Simulation summary

We ran HSE06 on CaPb2RuO6 (space group R-3) and found that its calculated bandgap E_g for a single spin orientation is 1.21 eV. We ran HSE06 on LiCrH4 (space group I41/amd) and found that its calculated bandgap E_g for a single spin orientation is 0.68 eV. We ran HSE06 on tetragonal KMnTe2 (space group I-4m2) and found that its calculated bandgap E_g for a single spin orientation is 2.72 eV. We ran HSE06 on monoclinic CaY3Mn4O12 (space group Pm) and found that its calculated bandgap E_g for a single spin orientation is 4.93 eV. We ran HSE06 on trigonal NiPtRhO6 (space group P-31c) and found that its calculated bandgap E_g for a single spin orientation is 3.77 eV. When cubic KNa4Ag3F12 (space group Im-3) is calculated with HSE06, the calculated bandgap E_g for a single spin orientation is 4.06 eV. We ran HSE06 on EuCuP (space group P63/mmc) and found that its calculated bandgap E_g for a single spin orientation is 0.45 eV. When cubic MnF3 (space group Pm-3m) is calculated with HSE06, the calculated bandgap E_g for a single spin orientation is 7.36 eV. We ran HSE06 on trigonal BiFeIrO6 (space group P-31c) and found that its calculated bandgap E_g for a single spin orientation is 1.12 eV. We ran HSE06 on trigonal LaMgIrO6 (space group P312) and found that its calculated bandgap E_g for a single spin orientation is 1.18 eV.